Computed values

Q: What does r²SCAN+U give for Cr2NbO6 in P2_1, #4?
A: The net moment per formula unit is 5.00 μB.

Task: estimate the PBEsol+SOC result for CeF8K2Lu in P4/mmm, #123 (remark: another spin order may be lower).
Answer: magnetic moment 0.99 μB per formula unit

Task: estimate the GGA-PBE result for Fe8MoW3 in P3m1, #156 (remark: doubtful).
Answer: total spin moment 4.75 μB per formula unit

Q: What does revPBE give for LiMnNbO4 in Imma, #74 (remark: not the ground state)?
A: The net moment is 4.98 μB/formula unit.

Q: What does r²SCAN+U give for FeO6TaTi in P4_2nm, #102?
A: The magnetic moment is 0.00 μB per formula unit.

Task: estimate the r2SCAN meta-GGA result for Ni3RuSi4 in Pm, #6.
Answer: total magnetic moment 0.00 μB/formula unit

Task: estimate the GGA-PBE result for Pt2Cd2TlIn in P-4m2.
Answer: net moment 0.00 μB/formula unit

Q: What does r²SCAN+rVV10 give for AcK2NpTe4 in P2/m, #10?
A: The magnetic moment is 0.00 μB per formula unit.

Task: estimate the r²SCAN+rVV10 result for BaFe2Se4 in I-4.
Answer: total spin moment 0.00 μB/formula unit

Task: estimate the r2SCAN meta-GGA result for Ni5PSi2Sr in Cmcm, #63.
Answer: net magnetic moment 0.00 μB per formula unit

Q: What does rev-vdW-DF2 give for Al2CaN6Si2Sr in P1, #1?
A: The magnetic moment per formula unit is 0.00 μB.

Q: What does GGA-PBE give for costibite cobalt antimony sulfide in Pmn2_1, #31?
A: The magnetic moment is 0.00 μB/formula unit.

Task: estimate the r2SCAN meta-GGA result for K2Mo2O7 in P-1.
Answer: magnetic moment 0.00 μB/formula unit

Q: What does r2SCAN meta-GGA give for Au3K2Te3 in P-62m, #189?
A: The total magnetic moment is 0.00 μB per formula unit.

Q: What does r²SCAN+U give for Li2Cu2O(SO4)2 in P42/m?
A: The total spin moment is 0.00 μB/formula unit.

Q: What does r2SCAN meta-GGA give for CuKTe4Y2 in P2/m, #10?
A: The net magnetic moment is 0.00 μB per formula unit.